{"compound": "SnSiO₃", "space_group": "No. 148", "system": "at a temperature of 600 K", "method": "r2SCAN+rVV10", "κL [W m-1 K-1]": 12, "isotopically pure lattice thermal conductivity [W m-1 K-1]": 13, "lattice thermal conductivity κL for 100 nm grains [W m-1 K-1]": 6.1, "lattice contribution to the thermal diffusivity [mm²/s]": 4.5, "CV per unit volume [MJ/(m³ K)]": 2.76, "heat-capacity-weighted anharmonic linewidth-to-frequency ratio in percent": 2.3}
{"compound": "MAX-phase V₂GeC", "method": "r2SCAN-L", "ΔEf [eV atom⁻¹]": -0.5}